{"formula": "Cl3I4Nb3Se", "sg": "P3m1", "xc": "r2SCAN+rVV10", "me* in the ab plane [mₑ]": 3.6, "electron effective mass along [001] [mₑ]": 1.7}
{"formula": "AsBa4ISe2", "sg": "P2/m", "xc": "r2SCAN+rVV10", "me*[010] [mₑ]": 0.30, "electron effective mass along [101] [mₑ]": 0.31, "electron effective mass along [10−1] [mₑ]": 1.8}